Computed values

## Sr2La2MgTi3O12 (P1), electrons
HSE06 + SOC results
Seebeck coefficient S at room temperature and doping concentration 1e+18 cm⁻³: -559 uV/K
Seebeck coefficient S at room temperature and doping concentration 1e+19 cm⁻³: -360 uV/K
Seebeck coefficient S at room temperature and doping concentration 1e+20 cm⁻³: -164 uV/K
Seebeck coefficient S at room temperature and doping concentration 1e+21 cm⁻³: -25 uV/K